Simulation summary

Cu6TaVS8 in P-4m2, CB electrons by r²SCAN + spin-orbit coupling (remark: The undoped crystal's own electrons and holes change the coefficient by 10 μV/K or more up to 10¹⁸ per cm³ at 900 K, and the second set's often at heavier doping and lower temperature too. Those values hang on the gap, and on giving electrons and holes the same relaxation time. r2SCAN usually makes a gap too narrow. HSE06 gives these bands a gap of 2.14 eV) → peak thermoelectric power factor per relaxation time at 300 K 7.6 ×10¹⁰ W/(m K² s), peak thermoelectric power factor per relaxation time at 600 K 12 ×10¹⁰ W/(m K² s), peak thermoelectric power factor per relaxation time at 900 K 12 ×10¹⁰ W/(m K² s)
BaNb2O6 in Pbam, CB electrons by r²SCAN + spin-orbit coupling → peak thermoelectric power factor per relaxation time at 300 K 8.1 ×10¹⁰ W/(m K² s), peak thermoelectric power factor per relaxation time at 600 K 24 ×10¹⁰ W/(m K² s), peak thermoelectric power factor per relaxation time at 900 K 41 ×10¹⁰ W/(m K² s)
Cu2ZnSiTe2Se2 in Fmm2, hole-type charge carriers by HSE06 + spin-orbit coupling → peak thermoelectric power factor per relaxation time at 300 K 14 ×10¹⁰ W/(m K² s), peak thermoelectric power factor per relaxation time at 600 K 37 ×10¹⁰ W/(m K² s), peak thermoelectric power factor per relaxation time at 900 K 60 ×10¹⁰ W/(m K² s)
CsPbF3 in R3c, holes by HSE06 + spin-orbit coupling → peak relaxation-time-normalized power factor at 900 K with S at least 100 μV K⁻¹ in absolute value 17 ×10¹⁰ W/(m K² s)
YBr3 in R-3, hole-type charge carriers by HSE06 + spin-orbit coupling → peak thermoelectric power factor per relaxation time at 300 K 5.3 ×10¹⁰ W/(m K² s), peak thermoelectric power factor per relaxation time at 600 K 13 ×10¹⁰ W/(m K² s), peak thermoelectric power factor per relaxation time at 900 K 18 ×10¹⁰ W/(m K² s)
Sr2ZnTeO6 in C2/m, holes by r²SCAN + spin-orbit coupling → peak thermoelectric power factor per relaxation time at 300 K 27 ×10¹⁰ W/(m K² s), peak thermoelectric power factor per relaxation time at 600 K 47 ×10¹⁰ W/(m K² s), peak thermoelectric power factor per relaxation time at 900 K 51 ×10¹⁰ W/(m K² s)
ScAlCO in P63mc, hole-type charge carriers by r²SCAN + spin-orbit coupling → peak thermoelectric power factor per relaxation time at 300 K 12 ×10¹⁰ W/(m K² s), peak thermoelectric power factor per relaxation time at 600 K 35 ×10¹⁰ W/(m K² s), peak thermoelectric power factor per relaxation time at 900 K 58 ×10¹⁰ W/(m K² s)
Ba2AlH7 in C2/c, CB electrons by r²SCAN + spin-orbit coupling → peak thermoelectric power factor per relaxation time at 300 K 9.7 ×10¹⁰ W/(m K² s), peak thermoelectric power factor per relaxation time at 600 K 18 ×10¹⁰ W/(m K² s), peak thermoelectric power factor per relaxation time at 900 K 22 ×10¹⁰ W/(m K² s)
ordered Ba0.5Sr0.5TiN2 in P4mm, hole-type charge carriers by HSE06 + spin-orbit coupling → peak thermoelectric power factor per relaxation time at 300 K 29 ×10¹⁰ W/(m K² s), peak thermoelectric power factor per relaxation time at 600 K 77 ×10¹⁰ W/(m K² s), peak thermoelectric power factor per relaxation time at 900 K 110 ×10¹⁰ W/(m K² s)
Zn2Ge2AsP3 in C2, electrons by HSE06 + spin-orbit coupling → peak thermoelectric power factor per relaxation time at 300 K 21 ×10¹⁰ W/(m K² s), peak thermoelectric power factor per relaxation time at 600 K 70 ×10¹⁰ W/(m K² s), peak thermoelectric power factor per relaxation time at 900 K 120 ×10¹⁰ W/(m K² s)
Tb2SnS5 in Pbam, hole-type charge carriers by r²SCAN + spin-orbit coupling (remark: The undoped crystal's own electrons and holes change the coefficient by 10 μV/K or more up to 10¹⁹ per cm³ at 600 K and up to 10²⁰ at 900 K, and the second set's often at heavier doping and lower temperature too. Those values, of which some even have their sign reversed, hang on the gap, and on giving electrons and holes the same relaxation time. r2SCAN usually makes a gap too narrow. In the DFT code and without spin-orbit coupling, HSE06 gives these bands a gap of 0.93 eV) → peak thermoelectric power factor per relaxation time at 300 K 7.8 ×10¹⁰ W/(m K² s), peak thermoelectric power factor per relaxation time at 600 K 17 ×10¹⁰ W/(m K² s), peak thermoelectric power factor per relaxation time at 900 K 22 ×10¹⁰ W/(m K² s)
BiSc3(BO3)4 in R32, hole-type charge carriers by HSE06 + spin-orbit coupling → peak thermoelectric power factor per relaxation time at 300 K 9.0 ×10¹⁰ W/(m K² s), peak thermoelectric power factor per relaxation time at 600 K 16 ×10¹⁰ W/(m K² s), peak thermoelectric power factor per relaxation time at 900 K 18 ×10¹⁰ W/(m K² s)